Calculated properties

We ran r2SCAN+rVV10 on C24H22Cl2CoN6O2 (P-1) and found that its average Bader volume of Co is 10.0 Å^3, its average Bader volume of C is 9.8 Å^3, its average Bader volume of O is 18.5 Å^3, its average Bader volume of N is 13.3 Å^3, its average Bader volume of H is 5.7 Å^3 and its average Bader volume of Cl is 29.0 Å^3.
We ran r2SCAN on Y<sub>2</sub>Pd<sub>3</sub>GaSn<sub>4</sub> (P-4m2) and found that its average Bader volume of Y is 17.5 Å^3, its average Bader volume of Pd is 23.1 Å^3, its average Bader volume of Ga is 18.2 Å^3 and its average Bader volume of Sn is 23.3 Å^3.
When 4Hb-tantalum disulfide ((0001) plane strained biaxially by -0.5%) is calculated with r2SCAN+D3(BJ), the wavenumber of the lowest-lying optical phonon at the Brillouin zone centre (negative if imaginary) is 19.47 cm⁻¹.
We ran r2SCAN+rVV10 with HSE06 band edges on the point defect H<sub>i</sub> in Rb<sub>2</sub>SeI<sub>2</sub>Cl<sub>4</sub> (I4/m) (in the growth environment that most promotes this defect) and found that its E<sub>form</sub> at the VBM (q = +1) is 0.07 eV, its E<sub>form</sub> at the VBM (q = 0) is 1.01 eV and its E<sub>form</sub> at the VBM (q = -1) is 2.62 eV.
When RaPo (P63/mmc) is calculated with r2SCAN, the modulus of rigidity (G) is 14 GPa and the Young's modulus (Y) is 35 GPa.
When a (2 1 0) slab of Hf<sub>3</sub>Ge (P4<sub>2</sub>/n) is calculated with r2SCAN, the γ<sub>surf</sub> is 2.0 J/m^2.
When Zr6RhZn5 (Immm) is calculated with r2SCAN, the bulk modulus B<sub>0</sub> is 122 GPa.
When TiMnRhGe (F-43m) (+0.8% biaxial strain in the (001) plane) is calculated with LDA (remark: without LO-TO splitting), the top zone-centre optical mode is 270 cm⁻¹.